First-principles data

r²SCAN run on Ti3GaC (Pmmm, No. 47) finished: L* (CIELAB colour) = 76, a* value = 1, CIE b* = 2, CIELAB chroma C* = 3
r²SCAN run on ScMnAsO (P4/nmm, No. 129) finished: volume = 15 Å³ per atom
r2SCAN with spin–orbit coupling run on Cu2MgTiSe4 (I-42m), electrons (remark: The undoped crystal's own electrons and holes change the coefficient by 10 μV/K or more up to 10¹⁹ per cm³ at 900 K, and the second set's often at heavier doping and lower temperature too. Those values hang on the gap, and on giving electrons and holes the same relaxation time. r2SCAN usually makes a gap too narrow. HSE06 gives these bands a gap of 1.71 eV) finished: Seebeck coefficient α for a doping density of 1e+18/cm³ at 600 K = -645 μV K⁻¹, Seebeck coefficient α for a doping density of 1e+19/cm³ at 600 K = -453 μV K⁻¹, Seebeck coefficient α for a doping density of 1e+20/cm³ at 600 K = -265 μV K⁻¹, Seebeck coefficient α for a doping density of 1e+21/cm³ at 600 K = -114 μV K⁻¹
r²SCAN run on LaPdAl6 (P4/mmm, No. 123) (remark: metallic, and in good metals electrons carry most of the heat) finished: K/μ = 1.71, longitudinal sound velocity vL = 6.09 km s⁻¹, transverse sound velocity = 3.49 km s⁻¹, average sound velocity = 3.88 km s⁻¹, Debye characteristic temperature = 429 K, minimum lattice thermal conductivity = 1.0 W m⁻¹ K⁻¹
r²SCAN run on CaCu2Si (P6_3/mmc, No. 194) finished: average Ca Bader charge = 1.41 e, average Cu Bader charge = -0.49 e, average Si Bader charge = -0.42 e
r²SCAN run on Sr2Au3Ga4Sn (P-4m2, No. 115) finished: 450 nm reflectance = 53 %, 550 nm reflectance = 59 %, 633 nm reflectance = 62 %, 650 nm reflectance = 61 %
r2SCAN+rVV10 run on K2Pd3Se4 (Fddd, No. 70) finished: E_form = -0.8 eV/atom
r2SCAN+rVV10 run on Rb3Os2Br9 (P6_3/mmc, No. 194) finished: E_form = -1.0 eV/atom
r²SCAN run on Cu2Ga2Se3S (C2, No. 5), Ga 2p core level, reference: gallium, in space group 64 finished: electron binding energy with the valence band edge Ev taken as zero = 1117.52 eV, core-level ΔEb = 1.12 eV, initial-state core-level shift = 0.37 eV, screening contribution to the core-level shift = 0.75 eV
r2SCAN+rVV10 run on C8H6ClF3N2O4 (P-1, No. 2) finished: energy separation ΔE to the next valence band = 0.19 eV
r2SCAN+rVV10 run on Li2UI6 (P-31c, No. 163) finished: E_form = -1.2 eV/atom
r²SCAN run on CsAlF4·2H2O (C2/c, No. 15), for T = 300 K finished: Λ_median of heat-carrying phonons = 2.8 nm, median group speed of heat-conducting phonon modes = 1.7 km s⁻¹